Simulation summary

Crystal	Space group	Case	Method	Result
Sc-Mg-Zr-Zn compound ScMgZrZn	F-43m, No. 216	-	DFT-r2SCAN	real dielectric function ε_1(633 nm) -0.98; dielectric loss factor ε″ at 633 nm wavelength 16
Y2Au12Si7 (yttrium gold silicide)	P-3, No. 147	-	DFT-r2SCAN	4d orbital population per Y atom (occupied states) 2.1; occupied Y 4d band center relative to the Fermi level -3.12 eV; 5d orbital population per Au atom (occupied states) 9.6; occupied Au 5d band center relative to the Fermi level -5.57 eV; 3p orbital population per Si atom (occupied states) 3.1; occupied Si 3p band center relative to the Fermi level -4.42 eV
I4KOTa	C2, No. 5	-	r2SCAN+rVV10	formation energy per atom -1.37 eV atom⁻¹
Cs2PbBr6	Fm-3m	-	r2SCAN+rVV10	E_above_hull 2 meV atom⁻¹; atomisation energy per atom 2.82 eV atom⁻¹; calculated density 4.94 g/cm3; formation enthalpy with spin-orbit coupling -1.297 eV atom⁻¹
HgSTe4Zn4	R3m, No. 160	+1% [1-100] uniaxial strain	DFT-r2SCAN	lattice parameter a 4.315 Å; unit-cell edge length c 52.66 Å; calculated density 5.936 g/cm3; mean NN distance 2.577 Å; minimum distance from Te to its nearest neighbors 2.630 Å; longest Te–X distance (X = first-shell neighbor) 2.782 Å
K6AuCl5 (potassium gold chloride)	C2/m, No. 12	-	r2SCAN+rVV10	electron effective mass m_e* at 20° from the (001) normal 1.1 mₑ; electron effective mass m_e* at 20° from a 1.6 mₑ; electron effective mass along the b axis 1.8 mₑ
Sc-Au-Ga compound ScAuGa	P-6m2, No. 187	-	DFT-r2SCAN	nearest-neighbour Au–Ga distance 2.56 Å; nearest-neighbour Sc–Ga distance 2.90 Å; nearest-neighbour Sc–Au distance 2.97 Å
AsNaO7P2	P1, No. 1	-	r2SCAN, on the structure from r2SCAN, of the electrons alone, at long wavelengths	n_r2SCAN 1.724; optical birefringence from the r2SCAN functional 0.092